First-principles data

## hexagonal Bi2Ge3O9 (P6_3/m, #176)
DFT (r2SCAN) results
constant-volume specific heat capacity at 298 K: 0.337 J/(g K)

## Bi2SiO5 (C2/c)
DFT (r2SCAN) results
constant-volume specific heat capacity at 298 K: 0.290 J/(g K)

## Cs4FeO3 (P-1)
r²SCAN+U+rVV10 results
constant-volume specific heat capacity at 298 K: 0.289 J/(g K)

## tetragonal zircon bismuth orthovanadate
DFT (r2SCAN) results
constant-volume specific heat capacity at 298 K: 0.357 J/(g K)

## monoclinic silicon pyrophosphate
DFT (r2SCAN) results
constant-volume specific heat capacity at 298 K: 0.705 J/(g K)

## cubic Ag4SO4Te (P2_13, #198)
DFT (r2SCAN) results
constant-volume specific heat capacity at 298 K: 0.307 J/(g K)

## orthorhombic aluminium selenide (Al2Se3) (Imm2, #44)
r²SCAN+rVV10 results
constant-volume specific heat capacity at 298 K: 0.384 J/(g K)

## monoclinic La2PN (P2/c, #13)
DFT (r2SCAN) results
constant-volume specific heat capacity at 298 K: 0.282 J/(g K)

## monoclinic LiClO4·H2O (C2/c, #15)
DFT (r2SCAN) results
constant-volume specific heat capacity at 298 K: 1.07 J/(g K)

## monoclinic SnAg2SrSe2S2 (C2, #5)
r²SCAN+rVV10 results
constant-volume specific heat capacity at 298 K: 0.295 J/(g K)

## orthorhombic La4O4Se2S (Amm2, #38)
DFT (r2SCAN) results
constant-volume specific heat capacity at 298 K: 0.302 J/(g K)

## cubic Ca3LaP3 (calcium lanthanum phosphide) (P2_13, #198)
DFT (r2SCAN) results
constant-volume specific heat capacity at 298 K: 0.462 J/(g K)

## tetragonal Cs3MnI5 (cesium manganese iodide) (I4/mcm, #140)
r²SCAN+U+rVV10 results
constant-volume specific heat capacity at 298 K: 0.204 J/(g K)

## triclinic C6H12MnN8O4 (P-1, #2)
r²SCAN+rVV10 results
constant-volume specific heat capacity at 298 K: 1.10 J/(g K)

## Nb4SiSe8 (R3m)
DFT (r2SCAN) results
constant-volume specific heat capacity at 298 K: 0.291 J/(g K)

## rhombohedral MgNiTi2O6 (magnesium nickel titanium oxide) (R3, #146)
r²SCAN+U results
constant-volume specific heat capacity at 298 K: 0.670 J/(g K)

## hexagonal Ca3BO3As (P6_3/mmc, #194)
DFT (r2SCAN) results
constant-volume specific heat capacity at 298 K: 0.600 J/(g K)

## monoclinic GaAlP2O8 (C2, #5)
DFT (r2SCAN) results
constant-volume specific heat capacity at 298 K: 0.647 J/(g K)

## monoclinic Hf2TeS6 (C2/m, #12)
r²SCAN+rVV10 results
constant-volume specific heat capacity at 298 K: 0.303 J/(g K)

## monoclinic Zn4MnSe5 (zinc manganese selenide) (Cm, #8)
DFT (r2SCAN) results
constant-volume specific heat capacity at 298 K: 0.333 J/(g K)

## orthorhombic antimony(III,V) oxide (SbO2) (Pna2_1, #33)
DFT (r2SCAN) results
constant-volume specific heat capacity at 298 K: 0.370 J/(g K)

## tetragonal CsBrF (I4/mmm, #139)
r²SCAN+rVV10 results
constant-volume specific heat capacity at 298 K: 0.312 J/(g K)

## orthorhombic ZnInRhO4 (zinc indium rhodium oxide) (Imma, #74)
DFT (r2SCAN) results
constant-volume specific heat capacity at 298 K: 0.387 J/(g K)

## monoclinic SiPN3 (P2_1, #4)
DFT (r2SCAN) results
constant-volume specific heat capacity at 298 K: 0.651 J/(g K)

## Cu2O (I41/amd)
DFT (r2SCAN) results
constant-volume specific heat capacity at 298 K: 0.448 J/(g K)